Formula, Symmetry, Case, Functional, Result
Co2GeLi, "Fm-3m, No. 225", -, "PBEsol, harmonic", ratio of the lowest phonon gap's upper edge to its lower (1 if there is no gap) by PBEsol 1.76; zero-point energy by PBEsol 51.9 meV per atom; vibrational entropy at 298 K by PBEsol 91.2 J/(mol K)
TiSb2, I4/mcm, element: Sb, "PBEsol, harmonic", ratio of the lowest phonon gap's upper edge to its lower (1 if there is no gap) by PBEsol 1; zero-point energy by PBEsol 29.4 meV per atom; vibrational entropy at 298 K by PBEsol 104.4 J/(mol K); mean frequency of Sb's vibrations by PBEsol 121 cm⁻¹; mean force constant of Sb by PBEsol 118 N/m; root-mean-square displacement of Sb along one axis at 0 K by PBEsol 0.0358 Å
In2Ir3S2, "R-3m, No. 166", -, "PBEsol, harmonic", ratio of the lowest phonon gap's upper edge to its lower (1 if there is no gap) by PBEsol 1.46; zero-point energy by PBEsol 31.9 meV per atom; vibrational entropy at 298 K by PBEsol 257.6 J/(mol K); harmonic heat capacity at 298 K by PBEsol 161.7 J/(mol K)
Au2Si2Y, "I4/mmm, No. 139", -, "PBEsol, harmonic", ratio of the lowest phonon gap's upper edge to its lower (1 if there is no gap) by PBEsol 1.65; zero-point energy by PBEsol 32.0 meV per atom; vibrational entropy at 298 K by PBEsol 185.0 J/(mol K)